First-principles data

With DFT (r2SCAN), we obtain for InGa₅Sb₆ (space group P3m1, #156) a volume of the unit cell of 358.3 Å³, a number of atoms in the cell of 12 and a volume per atom of 29.86 Å³.
With DFT (r2SCAN), we obtain for AlGe (space group Cmc2₁, #36) a unit cell volume of 172.6 Å³ and a number of atoms in the cell of 8.